First-principles data

When Y6Si2Te3S in C2/m is calculated with r2SCAN+rVV10, the unscreened plasma energy of free electrons is 3.49 eV, the least unscreened plasma energy over polarisations is 2.67 eV, the lowest plasmon is 15.74 eV, the sunlight absorbed by an opaque piece is 62 %, the daylight through a 10 nm film is 46 % and the width of hyperbolic range is 0.15 eV.

We ran r2SCAN+rVV10 on Ta₂CSe₂ in #166 and found that its unscreened plasma energy of free electrons is 3.29 eV, its least unscreened plasma energy over polarisations is 1.14 eV, its lowest plasmon is 21.96 eV, its sunlight absorbed by an opaque piece is 52 %, its daylight through a 10 nm film is 48 % and its width of hyperbolic range is 0.24 eV.